Cs2Sn(NH2)6 (space group P-3), cesium vacancy / r²SCAN+rVV10 with HSE06 band edges (remark: further charges may be stable) / E_ZPL (electron capture, initial charge 0) 2.64 eV / E_rel (e⁻ capture at q = 0) 1.32 eV / luminescence band maximum for radiative capture of an electron by the defect with charge 0 1.31 eV / PL FWHM (300 K, electron capture, initial charge 0) 0.73 eV
Cu2CdSiSe3S (space group Cm), nitrogen incorporated on the selenium sublattice, site 4b at 0.13 0.22 0.75 / r²SCAN with HSE06 band edges (remark: further charges may be stable) / E_ZPL (electron capture, initial charge 0) 1.24 eV / E_rel (e⁻ capture at q = 0) 0.12 eV / luminescence band maximum for radiative capture of an electron by the defect with charge 0 1.12 eV / PL FWHM (300 K, electron capture, initial charge 0) 0.19 eV
yttrium thiophosphate (space group I41/acd), calcium incorporated on the yttrium sublattice, site 8a at 0 0.25 0.38 / r²SCAN with HSE06 band edges / E_ZPL (electron capture, initial charge 0) 2.59 eV / E_rel (e⁻ capture at q = 0) 0.75 eV / mean phonon energy ħω for electron capture at q = 0 36 meV / Huang–Rhys factor S (lower bound, electron capture, q = 0) 20.5 / classical ΔEb for nonradiative electron capture at charge 0 1.14 eV / luminescence band maximum for radiative capture of an electron by the defect with charge 0 1.84 eV
Li8Nb2O9 (space group P-1), Gd on Li's site, site 2i at 0.29 0.63 0.05 / r²SCAN with HSE06 band edges (remark: further charges may be stable) / E_ZPL (hole capture, initial charge +1) 3.99 eV
ordered Hf0.5Ti0.5O2 (space group P2/c), oxygen vacancy, site 4g at 0.24 0.08 0.59 / r²SCAN with HSE06 band edges (remark: further charges may be stable) / E_ZPL (hole capture, initial charge +1) 3.73 eV / relaxation energy for hole capture in charge state +1 0.84 eV / ⟨ħω⟩ (h⁺ capture, initial q = +1) 72 meV / HR factor S, lower limit (h⁺ capture, charge state +1) 11.6 / classical barrier height Eb for nonradiative h⁺ capture at q = +1 2.49 eV / Eem (radiative h⁺ capture, initial charge +1) 2.89 eV
corundum (aluminium oxide), zinc interstitial defect / r²SCAN with HSE06 band edges (remark: further charges may be stable) / E_ZPL (hole capture, initial charge 0) 6.57 eV / ⟨ħω⟩ (h⁺ capture, initial q = 0) 77 meV
LuGG (space group Ia-3d), gallium-on-lutetium antisite / r²SCAN with HSE06 band edges (remark: further charges may be stable) / E_ZPL (electron capture, initial charge +1) 4.21 eV / E_rel (e⁻ capture at q = +1) 1.15 eV / mean phonon energy ħω for electron capture at q = +1 53 meV / Huang–Rhys factor S (lower bound, electron capture, q = +1) 21.8 / classical ΔEb for nonradiative electron capture at charge +1 2.03 eV / luminescence band maximum for radiative capture of an electron by the defect with charge +1 3.06 eV
alpha-V2O5 (space group Pmmn), O vacancy, site 4e at 0.25 0.1 0.49 / r²SCAN+rVV10 with HSE06 band edges (remark: further charges may be stable) / E_ZPL (hole capture, initial charge +1) 2.47 eV / relaxation energy for hole capture in charge state +1 0.62 eV / ⟨ħω⟩ (h⁺ capture, initial q = +1) 97 meV / HR factor S, lower limit (h⁺ capture, charge state +1) 6.4 / classical barrier height Eb for nonradiative h⁺ capture at q = +1 1.40 eV / Eem (radiative h⁺ capture, initial charge +1) 1.86 eV
TiSn9O20 (space group C2/m), interstitial Ti / r²SCAN with HSE06 band edges (remark: further charges may be stable) / E_ZPL (hole capture, initial charge +3) 2.36 eV
ZnAs (space group Pbca), Se on As's site / r²SCAN with HSE06 band edges / E_ZPL (hole capture, initial charge -1) 0.52 eV / relaxation energy for hole capture in charge state -1 0.39 eV / ⟨ħω⟩ (h⁺ capture, initial q = -1) 14 meV / HR factor S, lower limit (h⁺ capture, charge state -1) 28.8 / classical barrier height Eb for nonradiative h⁺ capture at q = -1 0.01 eV
Al2MoO6 (space group P42/mnm), Mo on Al's site / r²SCAN with HSE06 band edges (remark: further charges may be stable; Its formation energy is below zero at every Fermi level, so either the crystal takes up this defect in bulk, or a competing phase that would limit it isn't listed) / E_ZPL (hole capture, initial charge +2) 1.27 eV / relaxation energy for hole capture in charge state +2 0.91 eV / ⟨ħω⟩ (h⁺ capture, initial q = +2) 75 meV / HR factor S, lower limit (h⁺ capture, charge state +2) 12.1 / classical barrier height Eb for nonradiative h⁺ capture at q = +2 0.04 eV
Cs3ZnH5 (space group I4/mcm), H vacancy, site 4c at 0 0 0 / r²SCAN with HSE06 band edges (remark: further charges may be stable) / E_ZPL (hole capture, initial charge 0) 2.38 eV / relaxation energy for hole capture in charge state 0 0.51 eV / ⟨ħω⟩ (h⁺ capture, initial q = 0) 67 meV / classical barrier height Eb for nonradiative h⁺ capture at q = 0 1.73 eV / Eem (radiative h⁺ capture, initial charge 0) 1.87 eV / emission FWHM at 300 K for hole capture in charge state 0 0.47 eV
Cu2MoO4 (space group Fddd), interstitial H / r²SCAN with HSE06 band edges / E_ZPL (electron capture, initial charge 0) 1.40 eV / E_rel (e⁻ capture at q = 0) 0.45 eV / mean phonon energy ħω for electron capture at q = 0 42 meV / classical ΔEb for nonradiative electron capture at charge 0 0.51 eV / luminescence band maximum for radiative capture of an electron by the defect with charge 0 0.95 eV / PL FWHM (300 K, electron capture, initial charge 0) 0.39 eV
MgCdTe2 (space group P3m1), Mg vacancy / r²SCAN+rVV10 with HSE06 band edges / E_ZPL (electron capture, initial charge -1) 1.17 eV / E_rel (e⁻ capture at q = -1) 0.39 eV / mean phonon energy ħω for electron capture at q = -1 20 meV / Huang–Rhys factor S (lower bound, electron capture, q = -1) 18.9 / classical ΔEb for nonradiative electron capture at charge -1 0.40 eV / luminescence band maximum for radiative capture of an electron by the defect with charge -1 0.78 eV
Zn2Ti3O8 (space group P4332), N on O's site, site 8c at 0.39 0.39 0.39 / r²SCAN with HSE06 band edges (remark: further charges may be stable) / E_ZPL (electron capture, initial charge 0) 2.90 eV / E_rel (e⁻ capture at q = 0) 1.12 eV / mean phonon energy ħω for electron capture at q = 0 65 meV / Huang–Rhys factor S (lower bound, electron capture, q = 0) 17.3 / classical ΔEb for nonradiative electron capture at charge 0 0.71 eV / luminescence band maximum for radiative capture of an electron by the defect with charge 0 1.78 eV
Th3P4-type trizirconium tetranitride, zirconium vacancy / r²SCAN with HSE06 band edges (remark: further charges may be stable) / E_ZPL (hole capture, initial charge +1) 0.80 eV / relaxation energy for hole capture in charge state +1 0.48 eV / ⟨ħω⟩ (h⁺ capture, initial q = +1) 81 meV / HR factor S, lower limit (h⁺ capture, charge state +1) 6.0 / classical barrier height Eb for nonradiative h⁺ capture at q = +1 0.05 eV
ordered PbZr0.5Ti0.5O3 (space group R3m), ruthenium incorporated on the titanium sublattice / r²SCAN with HSE06 band edges / E_ZPL (electron capture, initial charge +1) 2.03 eV / E_rel (e⁻ capture at q = +1) 0.67 eV / mean phonon energy ħω for electron capture at q = +1 72 meV / Huang–Rhys factor S (lower bound, electron capture, q = +1) 9.3 / classical ΔEb for nonradiative electron capture at charge +1 0.70 eV / luminescence band maximum for radiative capture of an electron by the defect with charge +1 1.37 eV
NaPbB5O9 (space group P21/c), lead vacancy / r²SCAN with HSE06 band edges / E_ZPL (electron capture, initial charge -1) 3.09 eV / E_rel (e⁻ capture at q = -1) 1.55 eV / mean phonon energy ħω for electron capture at q = -1 107 meV / classical ΔEb for nonradiative electron capture at charge -1 0.38 eV / luminescence band maximum for radiative capture of an electron by the defect with charge -1 1.54 eV / PL FWHM (300 K, electron capture, initial charge -1) 0.97 eV
double perovskite tricalcium tellurate, oxygen vacancy, site 4e at 0.17 0.18 0.45 / r²SCAN with HSE06 band edges (remark: further charges may be stable) / E_ZPL (electron capture, initial charge +2) 2.96 eV / E_rel (e⁻ capture at q = +2) 2.16 eV / mean phonon energy ħω for electron capture at q = +2 45 meV / Huang–Rhys factor S (lower bound, electron capture, q = +2) 47.8 / classical ΔEb for nonradiative electron capture at charge +2 0.07 eV
scandium orthotantalate (space group Pnc2), vanadium incorporated on the scandium sublattice / r²SCAN with HSE06 band edges (remark: further charges may be stable) / E_ZPL (hole capture, initial charge 0) 2.88 eV / relaxation energy for hole capture in charge state 0 0.85 eV / ⟨ħω⟩ (h⁺ capture, initial q = 0) 76 meV / HR factor S, lower limit (h⁺ capture, charge state 0) 11.3 / classical barrier height Eb for nonradiative h⁺ capture at q = 0 1.21 eV / Eem (radiative h⁺ capture, initial charge 0) 2.03 eV
LiHo3Ge2O8F2 (space group C2/c), antimony incorporated on the germanium sublattice / r²SCAN with HSE06 band edges / E_ZPL (hole capture, initial charge -1) 3.89 eV / relaxation energy for hole capture in charge state -1 1.41 eV / ⟨ħω⟩ (h⁺ capture, initial q = -1) 59 meV / HR factor S, lower limit (h⁺ capture, charge state -1) 23.8 / Eem (radiative h⁺ capture, initial charge -1) 2.48 eV
Ga27As26N (space group P1), N vacancy / r²SCAN with HSE06 band edges / E_ZPL (electron capture, initial charge 0) 0.66 eV / E_rel (e⁻ capture at q = 0) 0.31 eV / mean phonon energy ħω for electron capture at q = 0 17 meV / Huang–Rhys factor S (lower bound, electron capture, q = 0) 18.5 / classical ΔEb for nonradiative electron capture at charge 0 0.10 eV / luminescence band maximum for radiative capture of an electron by the defect with charge 0 0.35 eV
BaLa2PtO5 (space group P4/mbm), manganese incorporated on the platinum sublattice / r²SCAN with HSE06 band edges / E_ZPL (electron capture, initial charge +1) 1.90 eV / E_rel (e⁻ capture at q = +1) 0.70 eV / mean phonon energy ħω for electron capture at q = +1 48 meV / luminescence band maximum for radiative capture of an electron by the defect with charge +1 1.19 eV
ordered Mg0.5Cd0.5SiP2 (space group I-4), oxygen incorporated on the phosphorus sublattice / r²SCAN with HSE06 band edges / E_ZPL (hole capture, initial charge 0) 1.25 eV / relaxation energy for hole capture in charge state 0 0.55 eV / ⟨ħω⟩ (h⁺ capture, initial q = 0) 27 meV / classical barrier height Eb for nonradiative h⁺ capture at q = 0 0.23 eV / Eem (radiative h⁺ capture, initial charge 0) 0.71 eV / emission FWHM at 300 K for hole capture in charge state 0 0.41 eV
ZnSn2O5 (space group Cmcm), Sn vacancy / r²SCAN with HSE06 band edges (remark: further charges may be stable) / E_ZPL (hole capture, initial charge -1) 1.92 eV / classical barrier height Eb for nonradiative h⁺ capture at q = -1 0.01 eV
Ca5Ga6O14 (space group Cmc21), manganese incorporated on the gallium sublattice, site 8b at 0.14 0.15 0.74 / r²SCAN with HSE06 band edges / E_ZPL (electron capture, initial charge +1) 2.54 eV / E_rel (e⁻ capture at q = +1) 1.44 eV / mean phonon energy ħω for electron capture at q = +1 74 meV / Huang–Rhys factor S (lower bound, electron capture, q = +1) 19.5 / luminescence band maximum for radiative capture of an electron by the defect with charge +1 1.09 eV
normal spinel dimagnesium titanate (space group Fd-3m), praseodymium incorporated on the magnesium sublattice / r²SCAN with HSE06 band edges (remark: further charges may be stable) / E_ZPL (hole capture, initial charge 0) 5.21 eV / relaxation energy for hole capture in charge state 0 0.81 eV / ⟨ħω⟩ (h⁺ capture, initial q = 0) 73 meV / HR factor S, lower limit (h⁺ capture, charge state 0) 11.1 / classical barrier height Eb for nonradiative h⁺ capture at q = 0 6.00 eV / Eem (radiative h⁺ capture, initial charge 0) 4.40 eV
Ba3Te2O9 (space group P63/mmc), antimony incorporated on the tellurium sublattice / r²SCAN with HSE06 band edges / E_ZPL (electron capture, initial charge 0) 3.18 eV / E_rel (e⁻ capture at q = 0) 1.18 eV / mean phonon energy ħω for electron capture at q = 0 48 meV / Huang–Rhys factor S (lower bound, electron capture, q = 0) 24.7 / classical ΔEb for nonradiative electron capture at charge 0 0.85 eV / luminescence band maximum for radiative capture of an electron by the defect with charge 0 2.00 eV
Ga2Si2O7 (space group P21/c), tin incorporated on the gallium sublattice / r²SCAN with HSE06 band edges / E_ZPL (hole capture, initial charge 0) 4.43 eV / relaxation energy for hole capture in charge state 0 1.59 eV / ⟨ħω⟩ (h⁺ capture, initial q = 0) 67 meV / HR factor S, lower limit (h⁺ capture, charge state 0) 23.7 / classical barrier height Eb for nonradiative h⁺ capture at q = 0 1.26 eV / Eem (radiative h⁺ capture, initial charge 0) 2.83 eV
h-boron nitride (space group P63/mmc), tungsten incorporated on the boron sublattice / DD-RSH-CAM / E_ZPL (hole capture, initial charge 0) 3.83 eV / relaxation energy for hole capture in charge state 0 0.83 eV / ⟨ħω⟩ (h⁺ capture, initial q = 0) 101 meV / HR factor S, lower limit (h⁺ capture, charge state 0) 8.2 / classical barrier height Eb for nonradiative h⁺ capture at q = 0 2.72 eV / Eem (radiative h⁺ capture, initial charge 0) 3.00 eV
Ba2CaC6O6N6 (space group R-3), silicon incorporated on the nitrogen sublattice / r²SCAN with HSE06 band edges / E_ZPL (hole capture, initial charge -1) 3.35 eV / relaxation energy for hole capture in charge state -1 0.71 eV / ⟨ħω⟩ (h⁺ capture, initial q = -1) 103 meV / classical barrier height Eb for nonradiative h⁺ capture at q = -1 2.45 eV / Eem (radiative h⁺ capture, initial charge -1) 2.64 eV / emission FWHM at 300 K for hole capture in charge state -1 0.65 eV
CdBe2Se3 (space group Fdd2), Se on Cd's site / r²SCAN with HSE06 band edges (remark: further charges may be stable) / E_ZPL (hole capture, initial charge -2) 1.74 eV / relaxation energy for hole capture in charge state -2 0.42 eV / ⟨ħω⟩ (h⁺ capture, initial q = -2) 36 meV / HR factor S, lower limit (h⁺ capture, charge state -2) 11.7 / classical barrier height Eb for nonradiative h⁺ capture at q = -2 1.05 eV / Eem (radiative h⁺ capture, initial charge -2) 1.32 eV